Computed values

Task: estimate the DFT-r2SCAN result for Y<sub>4</sub>ScIn<sub>3</sub> (R-3m).
Answer: zz component of the Sc electric-field-gradient tensor in its principal axis system -1.69 ×10²¹ V/m², scandium electric field gradient (EFG) asymmetry parameter 0.72, magnitude of the Sc quadrupole coupling constant 8.98 MHz and highest nuclear quadrupole resonance frequency of scandium 1.82 MHz

Task: estimate the DFT-r2SCAN result for ZnPtF<sub>6</sub> (P-31c) (at 600 K).
Answer: phonon frequency below which 50% of the heat is carried for a grain size of 100 nm 58 cm-1 and phonon frequency below which 90% of the heat is carried for a grain size of 100 nm 169 cm-1